Simulation summary

r²SCAN predicts that CaCuN [P4_2/mmc] has a Cv(50 K) of 12.6 J/(mol K), a Cv(100 K) of 34.2 J/(mol K), a Cv(200 K) of 55.2 J/(mol K), a Cv(298 K) of 63.3 J/(mol K), a Cv(600 K) of 71.1 J/(mol K) and a Cv(1000 K) of 73.5 J/(mol K).